Calculated properties

orthorhombic Al5Ge5V2(021) slab (Cmcm), terminated by a half-occupied layer of Ge, with Al and Al beneath and, on the other side, terminated by a half-occupied layer of Ge, with Al beneath by r2SCAN => mean surface energy γ 1.06 J/m^2, average tensile surface stress (τ11 + τ22)/2 1.9 N/m
rhombohedral AuRh2Sc4 (R-3m) by r2SCAN => unscreened free-carrier plasma energy ħω_p 3.68 eV, lowest principal unscreened plasma frequency 3.50 eV, lowest plasmon energy 12.21 eV, −ε′/ε″ (633 nm) 0.23, absorptance averaged over the solar spectrum in the opaque limit 46 %, T_lum (film thickness 10 nm) 34 %
B2 AuY (Pm-3m) by G₀W₀@r2SCAN => G0W0 electron lifetime at 2 eV 3.89 fs, inelastic mean free path of electrons at 2 eV from one-shot GW 1.9 nm, inelastic mean free path of electrons at 5 eV from one-shot GW 0.5 nm, hot-hole lifetime at 2 eV (G0W0) 2.7 fs, hole IMFP at 2 eV (G0W0) 2.2 nm
trigonal Cd6SSe5(10-10) slab (P31m), 19.2-Å-thick slab by r2SCAN => VBM depth below vacuum 6.05 eV
BaRh3 (R-3m) by r2SCAN => L* 82, CIE a* 0.00, b* value 4, CIELAB chroma 4
orthorhombic NdS3Yb (Cmcm), T/K = 300 by r2SCAN => median velocity of phonons carrying heat along the worst-conducting direction 1.3 km/s, median heat-carrier lifetime in the least thermally conductive direction 8.1 ps
TaMo2WN4 (Amm2) by PBEsol => density of states within about 0.4 eV of the Fermi energy 0.429 states/eV per atom, G_Hill 191.1 GPa, aggregate Young's modulus Y (VRH) 490.4 GPa, max. Γ phonon freq. (computed cell) 625.9 cm-1, E_mix (ref. Mo3WN4 and Ta3WN4, both P-6m2) -5.684 meV atom⁻¹, Poisson's ratio (Voigt–Reuss–Hill average) 0.283
rhombohedral CdLaPd2 (R-3m) by PBEsol => Debye temperature from elastic constants 213.1 K
monoclinic CdCu2Ni2Y2Zn (Pc), superlattice, 2/2 stacking by r2SCAN => mean interatomic distance between zinc and its 6 nearest neighbouring atoms 2.477 Å, mean interatomic distance between cadmium and its 6 nearest neighbouring atoms 2.610 Å
cubic CuIrNiSn (F-43m) by r2SCAN => number of 3d electrons per nickel atom in filled states 9.0, occupied Ni 3d band center relative to the Fermi level -1.76 eV, number of 5d electrons per iridium atom in filled states 8.3, occupied Ir 5d band center relative to the Fermi level -3.08 eV, number of 3d electrons per copper atom in filled states 9.7, occupied Cu 3d band center relative to the Fermi level -2.89 eV
monoclinic As2MgS6 (C2/m) by PBEsol => V/N 21.5 Å3/atom
orthorhombic Ir6Sc5Ti (Immm) by r2SCAN => worst-axis resistivity scaling figure of merit ρ0 × λ 37.3 ×10⁻¹⁶ Ω m²